DFT results

triclinic C₁₄H₁₉N₇ (P1̄, #2) by r2SCAN+rVV10 → electron effective mass at 13° from the c axis 4.2 m_0, me* at 13° from the (100) plane normal 8.6 m_0, me* at 5° from the (010) plane normal 14 m_0
ZnₓCd₁₋ₓSe (x = 0.375)/Zn₀.₆₈₇₅Cd₀.₃₁₂₅S₀.₂₅Se₀.₇₅ heterostructure, strained to InP (001) by HSE06+SOC → conduction-band offset (second layer minus the first layer) 0.269 eV, valence-band offset (first layer minus the second layer) 0.0188 eV, computed band gap of the first layer 1.62 eV, computed band gap of the second layer 1.91 eV
Ca8RhPt2 (Cm) by r²SCAN → D(EF) 0.43 per eV per atom
monoclinic Pd₂Ca₅ (C2/c, #15) by r²SCAN → ρ(300 K) 27 μΩ·cm
rhombohedral Tl₃AsS₃ (R3m, #160) by HSE06 → computed energy band gap 1.5 eV
tetragonal Rh₂TmGe₂ (I4/mmm, #139) by r²SCAN → modulus of rigidity (G) 68.3 GPa, Young's modulus E 178 GPa, Poisson ratio (ν) 0.30, D_calc 10.1 g/cm^3, B 151 GPa, universal elastic anisotropy index 0.23
triclinic Ta₂Li₈O₉ (P1̄, #2), magnesium-for-lithium substitution (Mg_Li), Wyck. 2i, x/a = 0.29, y/b = 0.63, z/c = 0.05 by r2SCAN with HSE06 band edges (remark: further charges may be stable) → ZPL energy for hole capture by the 0 charge state 4.77 eV, E_rel (h⁺ capture at q = 0) 0.98 eV, average vibrational quantum for hole capture by a center of charge 0 90 meV, lower bound on the HR factor for hole capture at charge 0 10.9, classical NMP hole-capture barrier (initial charge state 0) 3.67 eV, emission maximum assuming radiative hole capture by a center of charge 0 3.79 eV
monoclinic Tl₆AtBr₅ (C2/m, #12) by r2SCAN+rVV10 → mean Bader atomic volume of thallium 33.1 Å³, mean Bader atomic volume of astatine 52.0 Å³, mean Bader atomic volume of bromine 39.0 Å³
tetragonal CeLaS₂F₂ (P4mm, #99) by r²SCAN → E_above_hull 1 meV atom⁻¹, cohesive energy per atom 6.00 eV/atom, D_calc 5.61 g/cm^3
AgInTe₂(001) on Y₂SiO₅(101̄) by r2SCAN+rVV10 with HSE06 band edges → valence-band offset (film minus the substrate) 2.75 eV, conduction-band offset (film minus the substrate) -3.01 eV
hexagonal GaInSe₃ (P6₃/mmc, #194) by vdW-DF3-opt2 (remark: without LO-TO splitting) → top zone-centre optical mode 255 1/cm
orthorhombic Ga₄Ir₃Ru (Pmmm, #47) by r²SCAN → 4p orbital population per Ga atom (occupied states) 2.1, centroid of the occupied Ga 4p PDOS (EF = 0) -5.09 eV
orthorhombic Sc₂CsF₇ (Cmmm, #65) by r2SCAN+rVV10 → modulus of rigidity (G) 45 GPa, Young's modulus E 116 GPa
orthorhombic PtGeO₄ (Fdd2, #43) by r²SCAN → cell volume per atom 10 Å³/atom
TaTiPbOx glass (Ta:Ti:Pb = 50:30:20) by r2SCAN+rVV10 (remark: a learned potential made the glass) → glass-limit thermal conductivity at 300 K from Cahill's formula 0.75 W m⁻¹ K⁻¹, high-temperature minimum thermal conductivity (Cahill model) 0.80 W m⁻¹ K⁻¹, compressional wave velocity 4.02 km/s, transverse sound speed cT 2.14 km/s
Mg2Pd5Ag3Au2 (Cm), at 7.5 GPa by r²SCAN → distance from gold to the furthest atom in its first coordination sphere 2.814 Å, relative volume change -4.815 %
rhombohedral silicon oxide phosphate (Si₅O(PO₄)₆) (R3̄, #148), oxygen interstitial (Oᵢ), growth conditions giving the lowest defect formation energy by r2SCAN with HSE06 band edges (remark: further charges may be stable) → formation energy with the Fermi level at midgap 2.63 eV
rhombohedral AgCuPd₂Sc₄ (R3̄m, #166) by r²SCAN → L* value 68, CIELAB a* 13, b* value 18, CIELAB chroma C* 23
tetragonal Rh₂SrB₂N (I4/mmm, #139) by r²SCAN → reflectivity (450 nm) 46 %, reflectivity (550 nm) 44 %, reflectivity (633 nm) 48 %, reflectivity (650 nm) 50 %
tetragonal Mn₂Ti₂H (P4/mmm, #123) by r²SCAN → modulus of rigidity (G) 71 GPa, Young's modulus E 172 GPa
cubic InIrZrMg (F4̄3m, #216), -1.5% [110] uniaxial strain by WC → computed energy band gap 0.7 eV
WV2O6 (P42/mnm), N substituting for O (site 2 of 2), 8.33% N by r²SCAN → length of lattice vector a 4.633 Å, unit cell dimension c 8.854 Å, average distance from the dopant site to its 3 nearest neighbors 1.943 Å, change in average atomic volume 0.382 %
orthorhombic HfRu₂Si (Cmcm, #63) by r²SCAN → Ru 4d projected DOS at the Fermi level (states/eV per Ru atom) 0.76, Hf 5d projected DOS at the Fermi level (states/eV per Hf atom) 0.37, Si 3p projected DOS at the Fermi level (states/eV per Si atom) 0.19
AuAl (P63/mcm), (0001) surface, 9.5 Å film by PBEsol → surface energy σ 1.1 J m⁻²